Simulation summary

According to DFT-r2SCAN, Hf2Cu2Zn (No. 127) has a reflectance (450 nm) of 50 %, a reflectance (550 nm) of 51 %, a reflectance (633 nm) of 56 % and a reflectance (650 nm) of 57 %. According to DFT-HSE06, ScTa2O6 (No. 150) has a calculated gap of one spin of 5.15 eV. According to r²SCAN+rVV10, Ba3Au4Bi4 (No. 71) has an interband ε2 (0.5 eV) of 30, an interband ε2 (0.75 eV) of 22, an interband ε2 (1 eV) of 23, an interband ε2 (1.25 eV) of 21, an interband ε2 (1.5 eV) of 20 and an interband ε2 (2 eV) of 18. At the DFT-r2SCAN level, SrCu3Al5 (No. 63) shows a resistivity times mean free path along worst axis of 23.6 ×10⁻¹⁶ Ω m².